First-principles data

* AgAlSeS (I212121), at 300 K: r²SCAN upper cut-off frequency enclosing 50% of the integrated spectral thermal conductivity κ(ω) 38 cm⁻¹, upper cut-off frequency enclosing 90% of the integrated spectral thermal conductivity κ(ω) 352 cm⁻¹
* L12 CrPt3 (Pm-3m), at 600 K: r²SCAN upper cut-off frequency enclosing 50% of the integrated spectral thermal conductivity κ(ω) 63 cm⁻¹, upper cut-off frequency enclosing 90% of the integrated spectral thermal conductivity κ(ω) 136 cm⁻¹
* monoclinic HgCu₂SiSe₂S₂ (C2), at 300 K: r²SCAN upper cut-off frequency enclosing 50% of the integrated spectral thermal conductivity κ(ω) 24 cm⁻¹, upper cut-off frequency enclosing 90% of the integrated spectral thermal conductivity κ(ω) 70 cm⁻¹
* NaVSi2O6 (C2/c), at 300 K: r²SCAN+U upper cut-off frequency enclosing 50% of the integrated spectral thermal conductivity κ(ω) 83 cm⁻¹, upper cut-off frequency enclosing 90% of the integrated spectral thermal conductivity κ(ω) 280 cm⁻¹